Simulation summary

Compound  Symmetry  Functional  net moment per magnetic atom from an unconstrained noncollinear calculation [μB]
Ca2Ru2O7  Fd-3m  r2SCAN  0.00
KBiIrO₆  P312, trigonal  r2SCAN  0.00